Simulation summary

[r2SCAN+D3(BJ)-ATM] ordered LaAs0.5Sb0.5 (110) surface in P4/mmm, 15.7 Å slab: surface energy = 0.65 J/m2
[r2SCAN+rVV10] C14H16N2NiO6 in P2_1/c: mean Bader charge (N) = -1.33 e, mean Bader charge (H) = 0.22 e, mean Bader charge (Ni) = 1.34 e, mean Bader charge (C) = 0.38 e, mean Bader charge (O) = -1.27 e
[r2SCAN+rVV10] C15H17N3O in P-1: electron density of states mass = 5.5 m_e, effective density of conduction states at 300 K = 3.2e+20 per cm³, distance to the next conduction band = 0.13 eV, hole mass = 6.8 m_e, hole density of states mass = 4.7 m_e, effective density of valence states at 300 K = 2.5e+20 per cm³
[r2SCAN] Pd2MgCaGe2 in P-3m1: colour CIELAB (L*) = 83, colour CIELAB (a*) = -1, colour CIELAB (b*) = 34, colour CIELAB (C*) = 34